P2$_1$/c MoO$_2$(10$\bar{1}$)/R$\bar{3}$c LaAlO$_3$(0001)
functional: r2SCAN+rVV10
shortest film–substrate distance: 1.91 angstrom
interface dipole (ID): 1.98 eV

Fm-3m LiBr(100) on Cmc21 SrBi2Ta2O9(100)
functional: r2SCAN+rVV10
shortest film–substrate distance: 1.93 angstrom
interface dipole (ID): -0.691 eV

P4/mmm NbRu(101)/Pnma GeS(100)
functional: r2SCAN+rVV10
shortest film–substrate distance: 2.45 angstrom
interface dipole (ID): 0.28 eV

I4$_1$md NbP(001)/P6/mmm NbAu$_2$(10$\bar{1}$1)
functional: r2SCAN+rVV10
shortest film–substrate distance: 2.65 angstrom

Fm$\bar{3}$m Ir(110)/I4/mmm Sr$_3$Ti$_2$O$_7$(001), fit 2
functional: r2SCAN+rVV10
shortest film–substrate distance: 2.12 angstrom
interface dipole (ID): 3.44 eV

Fd$\bar{3}$m C(100)/Pna2$_1$ CdP$_2$(100)
functional: r2SCAN+rVV10
shortest film–substrate distance: 1.81 angstrom

Fd$\bar{3}$m MgAl$_2$O$_4$(100)/I$\bar{4}$ Cu$_2$ZnSnSe$_4$(001), fit 2
functional: r2SCAN+rVV10
shortest film–substrate distance: 1.99 angstrom

P6$_3$/m Ti$_3$Se$_4$(10$\bar{1}$0)/F$\bar{4}$3m AlAs(110)
functional: r2SCAN+rVV10
shortest film–substrate distance: 2.51 angstrom
interface dipole (ID): -0.838 eV

Fm$\bar{3}$m TiN(100)/R3m InSe(0001), fit 2
functional: r2SCAN+rVV10
shortest film–substrate distance: 3.04 angstrom
interface dipole (ID): -1.22 eV

P6$_3$/mmc Re(0001)/R$\bar{3}$c Cr$_2$O$_3$(0001)
functional: r2SCAN+rVV10
shortest film–substrate distance: 2.24 angstrom
interface dipole (ID): 1.86 eV

P6$_2$22 NbGe$_2$(10$\bar{1}$0)/P$\bar{4}$m2 AlGaAs$_2$(100) [zincblende (110)]
functional: r2SCAN+rVV10
shortest film–substrate distance: 2.44 angstrom
interface dipole (ID): -0.73 eV

P4$_2$/mnm TaO$_2$(100)/P4/nmm ThOTe(001)
functional: r2SCAN+rVV10
shortest film–substrate distance: 3.20 angstrom
interface dipole (ID): -0.14 eV

I4/mmm TaNi$_2$(001)/Fm$\bar{3}$m SrS(100)
functional: r2SCAN+rVV10
shortest film–substrate distance: 2.44 angstrom
interface dipole (ID): 2.92 eV

Fd-3m ScNi2(100) on Fm-3m CaO(100)
functional: r2SCAN+rVV10
shortest film–substrate distance: 1.93 angstrom
interface dipole (ID): 2.86 eV

Fm-3m LuS(100) on Fm-3m MgS(100)
functional: r2SCAN+rVV10
shortest film–substrate distance: 2.62 angstrom
interface dipole (ID): 0.281 eV

Pm$\bar{3}$m ZrRu(110)/F$\bar{4}$3m AlSb(110)
functional: r2SCAN+rVV10
shortest film–substrate distance: 2.38 angstrom
interface dipole (ID): 0.04 eV

P4/mmm FePt(001)/Pm$\bar{3}$m BaSnO$_3$(100)
functional: r2SCAN+rVV10
shortest film–substrate distance: 1.94 angstrom
interface dipole (ID): 0.959 eV

Pm$\bar{3}$m CoAl(110)/P6$_3$/mmc WS$_2$(0001)
functional: r2SCAN+rVV10
shortest film–substrate distance: 2.18 angstrom
interface dipole (ID): 0.41 eV

Pm$\bar{3}$m LuPd(100)/I4$_1$/amd TiO$_2$(112)
functional: r2SCAN+rVV10
shortest film–substrate distance: 2.11 angstrom
interface dipole (ID): -1.75 eV

I4$_1$/amd Mo$_2$N(001)/F$\bar{4}$3m InAs(100)
functional: r2SCAN+rVV10
shortest film–substrate distance: 2.62 angstrom
interface dipole (ID): -1.81 eV

Fm$\bar{3}$m CoSi$_2$(110)/I4$_1$/a BaMoO$_4$(112), fit 2
functional: r2SCAN+rVV10
shortest film–substrate distance: 1.69 angstrom
interface dipole (ID): 1.11 eV

P4/mmm NbIr(100) on Fm-3m Mg2Ge(111)
functional: r2SCAN+rVV10
shortest film–substrate distance: 2.52 angstrom
interface dipole (ID): 1.61 eV

P4$_2$/mnm Ti$_2$N(210)/F$\bar{4}$3m AlAs(110)
functional: r2SCAN+rVV10
shortest film–substrate distance: 1.94 angstrom
interface dipole (ID): -0.46 eV

P6$_3$/mmc Ti$_2$GaC(0001)/Fdd2 Ba$_3$P$_4$(010)
functional: r2SCAN+rVV10
shortest film–substrate distance: 2.35 angstrom
interface dipole (ID): 2.00 eV

P$\bar{6}$2m TaN(11$\bar{2}$0)/Pm$\bar{3}$m BaZrO$_3$(100)
functional: r2SCAN+rVV10
shortest film–substrate distance: 1.85 angstrom

Cmcm ZrGe2(010) on Fm-3m CaSe(100)
functional: r2SCAN+rVV10
shortest film–substrate distance: 2.59 angstrom
interface dipole (ID): 1.10 eV

Ia$\bar{3}$ In$_2$O$_3$(100)/I4/mmm Ba$_4$Sb$_2$O(001)
functional: r2SCAN+rVV10
shortest film–substrate distance: 2.11 angstrom

Fm$\bar{3}$m PaAs(100)/F$\bar{4}$3m InP(100)
functional: r2SCAN+rVV10
shortest film–substrate distance: 2.92 angstrom
interface dipole (ID): -0.64 eV

Pm$\bar{3}$m Ba$_3$SnO(110)/R$\bar{3}$ ZnSnF$_6$(01$\bar{1}$2)
functional: r2SCAN+rVV10
shortest film–substrate distance: 2.35 angstrom
interface dipole (ID): -3.97 eV

R$\bar{3}$m Bi(0001)/Fm$\bar{3}$m Na$_2$O(111)
functional: r2SCAN+rVV10
shortest film–substrate distance: 3.14 angstrom
interface dipole (ID): 1.09 eV

P4/nmm ZrSiS(001)/P$\bar{1}$ In$_4$Sn$_3$O$_{12}$(001)
functional: r2SCAN+rVV10
shortest film–substrate distance: 2.12 angstrom
interface dipole (ID): -0.55 eV

Im$\bar{3}$m V(110)/Pnma BaCu$_2$S$_2$(001)
functional: r2SCAN+rVV10
shortest film–substrate distance: 2.35 angstrom
interface dipole (ID): -0.244 eV